Computed values

Calculations on Nb2Rh2GaSb in I-42d with DFT-r2SCAN yield a 11 component of the elastic stiffness tensor in Voigt notation of 256 GPa, a 12 component of the elastic stiffness tensor in Voigt notation of 136 GPa, a 13 component of the elastic stiffness tensor in Voigt notation of 135 GPa, a 33 component of the elastic stiffness tensor in Voigt notation of 252 GPa, a 44 component of the elastic stiffness tensor in Voigt notation of 80.1 GPa and a 66 component of the elastic stiffness tensor in Voigt notation of 81.4 GPa.
Calculations on Ba8PdPtAg2 in P2/m, monoclinic with DFT-r2SCAN yield a 12 component of the elastic stiffness tensor in Voigt notation of 9.8 GPa, a 22 component of the elastic stiffness tensor in Voigt notation of 26.6 GPa, a 23 component of the elastic stiffness tensor in Voigt notation of 14.5 GPa and a 33 component of the elastic stiffness tensor in Voigt notation of 26.0 GPa.
Calculations on AgBiOSe in Pca2_1, orthorhombic with DFT-r2SCAN yield a distance to the convex hull of 0.0 meV atom⁻¹, a cohesive energy per atom of 3.34 eV per atom, a density ρ of 8.90 g/cm3 and a formation energy per atom including spin-orbit coupling of -0.602 eV per atom.
With r²SCAN with spin–orbit coupling, we obtain for CuMg14AlO16 in Pmmm, orthorhombic (remark: The undoped crystal's own electrons and holes change the coefficient by 10 μV/K or more up to 10¹⁸ per cm³ at 900 K, and the second set's often at heavier doping and lower temperature too. Those values hang on the gap, and on giving electrons and holes the same relaxation time. r2SCAN usually makes a gap too narrow. HSE06 gives these bands a gap of 2.64 eV) a thermopower of the undoped material at 900 K assuming DOS-proportional scattering of -678 uV/K.
Calculations on neutral antisite tellurium on the gallium sublattice (Te_Ga) in BaGa2Se2Te2 in Cccm, orthorhombic (42-atom supercell, elemental reference states) with DFT-PBEsol (remark: doubtful) yield an E_f of 2.61 eV.
Calculations on IrAsTe in Pca21 (-1.5% uniaxial strain along [010]) with TASK yield a strong-absorption onset (α = 10 μm⁻¹) of 2.209 eV, a R(589 nm) of 43.56 %, a 589 nm refractive index of 4.868, an extinction coefficient k at 589 nm of 0.267, a 193 nm refractive index of 2.000 and an extinction coefficient k at 193 nm of 2.649.
With DFT-r2SCAN, we obtain for La3SiN4F in Pnma, orthorhombic an average electron effective mass of 1.60 m_0.
Calculations on Lu2Si2O7 in P2_1/c, monoclinic with DFT-r2SCAN yield a 1D u_rms(Lu) at 298 K of 0.066 Å, a 1D u_rms(Si) at 298 K of 0.062 Å and a 1D u_rms(O) at 298 K of 0.086 Å.
Calculations on RhTe2Br in C2/m, monoclinic with r²SCAN+rVV10 yield a distance to the convex hull of 32 meV atom⁻¹, a cohesive energy per atom of 3.52 eV per atom, a density ρ of 6.68 g/cm3 and a formation energy per atom including spin-orbit coupling of -0.430 eV per atom.
Calculations on the (001) surface of Cd4Te2SeS in I-42m (ending in half a plane of Cd over 2 Te, from the bulk band edges) with DFT-HSE06 yield a valence band maximum below the vacuum level of 5.58 eV.
With r²SCAN+rVV10 with HSE06 band edges, we obtain for a sulfur vacancy (V_S) in WMoS4 in P-6m2, hexagonal (2g site at (0, 0, 0.38), under growth conditions most favorable to the defect) a defect formation energy E^f for a mid-gap Fermi level of 1.78 eV.
With DFT-r2SCAN, we obtain for CeSn3 in Pm-3m, cubic a volume-normalized absorption cross section of a small nanosphere in water (400–700 nm) of 13 μm²/μm³ and a volume-normalized absorption cross section of a small nanosphere in water (700–1350 nm) of 3.2 μm²/μm³.